La3RuAg2 [Immm]
functional: DFT (r2SCAN)
cell volume: 348.0 Å³
number of atoms in the cell: 12
volume per atom: 29.00 Å³

SnSi₂CGe₂ [Imm2]
functional: MACE-MPA-0 (machine-learned potential)
remark: doubtful: it relaxed to a cell whose proportions differ from the given one's by over 8%
cell volume (Z = 2): 233.0 Å³
volume per atom: 19.42 Å³

TaMoS₃ [P2₁/m]
functional: DFT (r2SCAN)
cell volume V (Z = 2): 172.7 Å³

Na2CoIrO4 [Imma]
functional: DFT (r2SCAN)
unit-cell volume (Z = 4): 323.2 Å³
volume per atom: 10.10 Å³

LiAuCl₂ [P4/mmm]
functional: DFT (PBEsol)
unit-cell volume (Z = 1): 70.31 Å³

Mo2Fe [Fmmm]
functional: DFT (PBE)
volume of the unit cell: 173.6 Å³
number of formula units Z: 4

AgAu₄PdSn₂ [Pm]
functional: DFT (r2SCAN)
volume of the unit cell: 149.8 Å³
number of atoms in the cell: 8
volume per atom: 18.73 Å³

Ca₃MnBi₂O₉ [P3̄m1]
functional: CHGNet 0.3.0 (machine-learned potential)
cell volume: 217.3 Å³
number of formula units Z: 1

β-quartz GeO2 [P6222]
functional: SevenNet-l3i5+D3(BJ) (machine-learned potential)
unit cell volume: 148.9 Å³
number of atoms in the cell: 9

Ge₂₄Se₅ [Imm2]
functional: DFT (r2SCAN)
unit cell volume: 1502 Å³
number of formula units Z: 2
volume per atom: 25.89 Å³

CsTlCu₂Br₂Cl₂ [C2]
functional: hybrid DFT (HSE06)
remark: doubtful: it relaxed to a cell whose proportions differ from the given one's by over 8%
conventional cell volume (Z = 2): 569.9 Å³
volume per atom: 35.62 Å³

thallium(I) arsenate (Tl₃AsO₄) [P6₃]
functional: DFT (r2SCAN)
unit-cell volume (Z = 2): 344.2 Å³
volume per atom: 21.52 Å³

La₄Sc [I4/m]
functional: DFT (r2SCAN)
unit cell volume: 342.1 Å³
number of atoms in the cell: 10
volume per atom: 34.21 Å³

CaTa4O11 [P6322]
functional: hybrid DFT (HSE06)
volume of the unit cell: 410.2 Å³
number of formula units Z: 2
volume per atom: 12.82 Å³

Cd₆SeTe₃S₂ [C2]
functional: DFT (PBEsol)
unit cell volume (24 atoms): 574.9 Å³
volume per atom: 23.95 Å³

ZrAu₂ [I4/mmm]
functional: BLYP
cell volume V: 121.3 Å³
number of atoms in the cell: 6

ordered LiAlS₀.₅Se₁.₅ [C2]
functional: PET-OMAD-S (machine-learned potential)
unit cell volume: 351.9 Å³
number of atoms in the cell: 16

CrPSe₄ [C2/m]
functional: r²SCAN+rVV10
unit cell volume: 563.5 Å³
number of atoms in the cell: 24

Mg₃IrO₆ [R3]
functional: DFT (r2SCAN)
volume of the conventional unit cell (hexagonal axes, Z = 3): 313.2 Å³

Ti₄In₃B₂ [P6₃/mmc]
functional: DFT (r2SCAN)
volume of the unit cell: 313.0 Å³
number of atoms in the cell: 18

BaCuAlSi₂ [I4̄m2]
functional: DFT (r2SCAN)
volume of the conventional unit cell: 198.4 Å³
number of atoms in the cell: 10

Na2MgSiS4 [I-42m]
functional: DFT (r2SCAN)
unit cell volume (Z = 2): 323.1 Å³

BaSrSF₂ [P4/nmm]
functional: r²SCAN+rVV10
unit cell volume: 209.0 Å³
number of atoms in the cell: 10

VNiAs [Pnma]
functional: r²SCAN+rVV10
conventional cell volume (Z = 4): 157.0 Å³
volume per atom: 13.08 Å³